Task: estimate the hybrid DFT (HSE06) result for AcRhH6 in R-3m (-1% biaxial strain in the (0001) plane).
Answer: out-of-plane strain normal to (0001) 0.711 %

Q: What does DFT (r2SCAN) give for AgAlSe2O8 in C2/m (external pressure of 2 GPa)?
A: The calculated bandgap energy is 2.21 eV.

Task: estimate the DFT (r2SCAN) result for BaPd2Cu3 in P6/mmm.
Answer: Ba 5p electron count per atom (filled states) 6.0, occupied Ba 5p band centre relative to EF -13.23 eV, Pd 4d electron count per atom (filled states) 9.6, occupied Pd 4d band centre relative to EF -2.73 eV, Cu 3d electron count per atom (filled states) 9.8 and occupied Cu 3d band centre relative to EF -2.58 eV

Q: What does r²SCAN with HSE06 band edges give for Ag vacancy in Ag2CdGeS4 in Pmn21 (in the growth that favours it most)?
A: The defect formation energy ΔHD,q (q = +1, EF = EV) is 0.93 eV, the defect formation energy ΔHD,q (q = 0, EF = EV) is 1.01 eV and the defect formation energy ΔHD,q (q = -1, EF = EV) is 1.12 eV.

Q: What does DFT (r2SCAN) give for Cs5K4Au in I4/mmm?
A: The atomic volume is 87.2 Å^3/atom.

Q: What does DFT (r2SCAN) give for KHo(CO3)2 in C2/c?
A: The phonon contribution to the Helmholtz free energy (T = 50 K) is 98 meV per atom, the phonon contribution to the Helmholtz free energy (T = 100 K) is 96 meV per atom, the phonon contribution to the Helmholtz free energy (T = 200 K) is 85 meV per atom, the phonon contribution to the Helmholtz free energy (T = 298 K) is 67 meV per atom, the phonon contribution to the Helmholtz free energy (T = 600 K) is -18 meV per atom and the phonon contribution to the Helmholtz free energy (T = 1000 K) is -180 meV per atom.

Task: estimate the DFT (r2SCAN) result for ε-Au3In (+1.5% shear deformation between [010] and [100]).
Answer: average nearest-neighbor distance 2.901 Å, d_min(In–first shell) 2.895 Å and maximum distance from In to its first-shell neighbors 3.037 Å

Task: estimate the r²SCAN+U+rVV10 result for cubic double perovskite Cs2AgFeBr6.
Answer: me* 1.00 m0

Task: estimate the r²SCAN+U result for RbCeMnO4 in Imma.
Answer: shortest Mn–O bond length 1.93 Å, shortest Ce–O bond length 2.16 Å and shortest Rb–O bond length 2.51 Å

Q: What does DFT (PBEsol) give for TiCo4Al5 in P4/mmm?
A: The formation energy per atom is -0.58 eV atom⁻¹.

Q: What does DFT (r2SCAN) give for Tl2UV2S6 in C2/m?
A: The uranium site moment is 1.63 μB and the vanadium site moment is 1.91 μB.

Experimentally, Ag2MoO4 (Fd-3m) has a formation enthalpy of -839.3 kJ/mol.
Task: estimate the DFT (r2SCAN) result for β-Ag2MoO4.
Answer: formation energy per atom -1.31 eV atom⁻¹

Q: What does PBEsol+DMFT at 600 K, paramagnetic give for MnSi2B2O8 in Pnma (double counting: following, bands: pbesol, kelvin: 600)?
A: The Eg (DMFT, paramagnetic) is 6.6 eV, the largest dynamically screened local magnetic moment along a single axis in the paramagnetic phase (DMFT) is 4.90 μB and the highest DMFT-calculated instantaneous local moment along the quantization axis is 4.91 μB.

Task: estimate the r²SCAN+rVV10 result for Tl2ErInI6 in R3.
Answer: me* 1.70 m0

Q: What does HSE06 + SOC give for free carriers (electrons) in SbOF3 in P-1?
A: The thermopower at 900 K for a doping level of 1e+18 cm⁻³ is -591 uV/K, the thermopower at 900 K for a doping level of 1e+19 cm⁻³ is -394 uV/K, the thermopower at 900 K for a doping level of 1e+20 cm⁻³ is -205 uV/K and the thermopower at 900 K for a doping level of 1e+21 cm⁻³ is -62 uV/K.

Q: What does DFT (r2SCAN) give for MnCu3 in Pm-3m?
A: The atomic volume is 12.4 Å^3/atom.

Q: What does DFT (r2SCAN) give for 3C-SiC (110) with a PdSb2 overlayer?
A: The interface energy E_int is 2.16 J m-2.

Task: estimate the DFT (r2SCAN) result for Sc4PdAg2Al in R-3m.
Answer: bare conduction-electron plasma energy Ep 4.09 eV, minimum principal-axis bare plasma energy ħω_p,min 3.49 eV, energy of the lowest-lying plasmon 12.05 eV, −ε′/ε″ (633 nm) 0.09, absorptance averaged over the solar spectrum in the opaque limit 44 % and visible light transmittance of a 10 nm film 37 %

Task: estimate the r²SCAN with HSE06 band edges result for Fe on Ta's site in B-Ta2O5 in C2/c.
Answer: E_ZPL (electron capture, initial charge -1) 3.07 eV, relaxation energy for electron capture in charge state -1 1.26 eV, average phonon energy for electron capture in charge state -1 83 meV, lower-bound Huang-Rhys factor for capture of an electron by the defect with charge -1 15.2 and peak photon energy emitted if electron capture by the -1 charge state is radiative 1.81 eV

Q: What does r²SCAN + SOC give for CuAuS4 in P2/c?
A: The hole-band spin splitting is 0.00 meV, the linear spin-splitting coefficient for holes is 0.00 eV Å, the magnitude of the conduction-band spin splitting is 0.00 meV and the linear spin-splitting coefficient of the conduction band is 0.00 eV Å.

Task: estimate the DFT (PBEsol) result for LuMoO4Cl in P-1 (+2% biaxial strain in the (001) plane, other dimensions held).
Answer: lowest optical-branch frequency at the BZ center (negative for an imaginary mode) 62.56 cm⁻¹, average electronic part of the relative permittivity 3.805 and direction-averaged n(0) 1.951

Q: What does DFT (r2SCAN) give for V2CSb in R-3m?
A: The magnetization M is 0.00 μB/atom.

Task: estimate the r²SCAN+rVV10 result for BaAgSe2 in P4/mmm.
Answer: Ag 4d partial density of states at the Fermi level per eV per Ag atom 0.099, Ba 5d partial density of states at the Fermi level per eV per Ba atom 0.041 and Se 4p partial density of states at the Fermi level per eV per Se atom 0.49

Task: estimate the r²SCAN+rVV10 result for Bi(HSeO3)(SeO3) in Cc.
Answer: H quadrupolar coupling constant CQ (absolute value) 0.193 MHz and highest pure quadrupole resonance frequency of hydrogen 0.152 MHz